DFT results

KRaUO4 in I4mm; r²SCAN+U; volume of the unit cell 264.0 Å³; number of atoms in the cell 14
RbNaZn2As2 in P4mm; BLYP; volume of the unit cell 164.1 Å³; number of formula units Z 1
Ti3TaCo8 in R3m; GGA-PBEsol; volume of the unit cell (hexagonal axes, Z = 3) 424.8 Å³; volume per atom 11.80 Å³
GeSiC in Ima2; PET-OMat-S (machine-learned potential); volume of the unit cell 169.2 Å³; number of formula units Z 4
MgRh5 in Cm; r²SCAN; volume of the unit cell (12 atoms) 168.7 Å³
WIr5Al4 in P4/mmm; BEEF-vdW; volume of the unit cell 140.7 Å³; number of formula units Z 1
Sc4AlN5 in C2/m; LDA; volume of the unit cell 208.2 Å³; number of atoms in the cell 20; volume per atom 10.41 Å³
CuFe2Se4 in C2/m; HSE; volume of the unit cell 267.5 Å³; number of formula units Z 2
Ca3STe2 in I4/mmm; HSE; volume of the unit cell 354.3 Å³; number of atoms in the cell 12
LiPdO6Cl in P312; PET-OMAD-S (machine-learned potential); volume of the unit cell (Z = 1) 94.23 Å³
Hf3CoIr2Bi3 in Imm2; r²SCAN; volume of the unit cell 381.8 Å³; number of atoms in the cell 18
Cu16ScAl15Se24S8 in P1; B3LYP; volume of the unit cell 1419 Å³; number of atoms in the cell 64; volume per atom 22.17 Å³